{"formula": "Na₃CoC₂O₆Cl", "sg": "Fd3̄", "xc": "r2SCAN+U", "constant-volume heat capacity (Cv, 50 K) [J/(mol K)]": 44, "constant-volume heat capacity (Cv, 100 K) [J/(mol K)]": 124, "constant-volume heat capacity (Cv, 200 K) [J/(mol K)]": 195, "constant-volume heat capacity (Cv, 298 K) [J/(mol K)]": 229, "constant-volume heat capacity (Cv, 600 K) [J/(mol K)]": 281, "constant-volume heat capacity (Cv, 1000 K) [J/(mol K)]": 306}
{"formula": "amorphous Si70B15La15 oxide", "xc": "r2SCAN+rVV10", "remark": "a learned potential made the glass", "lattice vibrational entropy at 300 K [k_B per atom]": 1.86, "zero-point energy [meV per atom]": 101}
{"formula": "KNd2CuS4", "sg": "Cmcm", "xc": "DFT (r2SCAN)", "vibrational entropy at 50 K [J/(mol K)]": 32.0, "vibrational entropy at 100 K [J/(mol K)]": 96.8, "vibrational entropy at 200 K [J/(mol K)]": 203.2, "vibrational entropy at 298 K [J/(mol K)]": 276.0, "vibrational entropy at 600 K [J/(mol K)]": 410.4, "vibrational entropy at 1000 K [J/(mol K)]": 511.2}
{"formula": "In₉Ag₂La₃", "sg": "Immm", "xc": "DFT (r2SCAN)", "energy above the ground-state hull [meV per atom]": 15, "E_coh per atom [eV per atom]": 3.29, "D(E_F) [per eV per atom]": 0.47, "bare Sommerfeld coefficient [mJ/(mol K²)]": 15.5, "density [g/cc]": 7.67}
{"formula": "In₅ZnZr₆", "sg": "Cmmm", "xc": "DFT (r2SCAN)", "energy above the ground-state hull [meV per atom]": 18, "E_coh per atom [eV per atom]": 4.37, "D(E_F) [per eV per atom]": 0.66, "bare Sommerfeld coefficient [mJ/(mol K²)]": 18.6, "density [g/cc]": 7.69}
{"formula": "FeMn₃", "sg": "P4/mmm", "xc": "DFT (r2SCAN)", "energy above the ground-state hull [meV per atom]": 49, "E_coh per atom [eV per atom]": 3.54, "D(E_F) [per eV per atom]": 0.44, "bare Sommerfeld coefficient [mJ/(mol K²)]": 4.12, "density [g/cc]": 7.00}
{"formula": "Al₂Pt₂NiTi", "sg": "Pm", "xc": "PBEsol+DMFT", "electronic specific-heat coefficient γ [mJ/(mol K²)]": 18.060}
{"formula": "SnCa", "sg": "Cmcm", "xc": "DFT (r2SCAN)", "energy above the ground-state hull [meV per atom]": 0.0, "E_coh per atom [eV per atom]": 3.42, "D(E_F) [per eV per atom]": 0.41, "bare Sommerfeld coefficient [mJ/(mol K²)]": 1.92, "density [g/cc]": 4.35, "SOC-corrected formation energy [eV per atom]": -0.751, "experiment": "formation enthalpy = -38 kcal/mol (298 K)"}
{"formula": "Sn₂Cd₂As₃P", "sg": "C2", "xc": "r2SCAN+rVV10", "vibrational entropy at 50 K [J/(mol K)]": 51.2, "vibrational entropy at 100 K [J/(mol K)]": 121.6, "vibrational entropy at 200 K [J/(mol K)]": 229.6, "vibrational entropy at 298 K [J/(mol K)]": 302.4, "vibrational entropy at 600 K [J/(mol K)]": 437.6, "vibrational entropy at 1000 K [J/(mol K)]": 538.4}
{"formula": "Ir₃Si", "sg": "I4/mcm", "xc": "DFT (r2SCAN)", "energy above the ground-state hull [meV per atom]": 29, "E_coh per atom [eV per atom]": 6.91, "D(E_F) [per eV per atom]": 0.58, "bare Sommerfeld coefficient [mJ/(mol K²)]": 5.44, "density [g/cc]": 18.31, "SOC-corrected formation energy [eV per atom]": -0.376, "experiment": "density = 18.52 g/cm³ (SeTl type), formation enthalpy = -36.7 kcal/mol (298 K)"}
{"formula": "Al₂Pd₈Ge", "sg": "Immm", "xc": "DFT (r2SCAN)", "energy above the ground-state hull [meV per atom]": 62, "E_coh per atom [eV per atom]": 4.55, "D(E_F) [per eV per atom]": 0.36, "bare Sommerfeld coefficient [mJ/(mol K²)]": 9.3, "density [g/cc]": 9.91}
{"formula": "Pt₃Mo", "sg": "Pm3̄m", "case": "biaxially strained by +1.5% in the (001) plane, cell otherwise fixed", "xc": "PBEsol+DMFT", "electronic specific-heat coefficient γ [mJ/(mol K²)]": 24.168}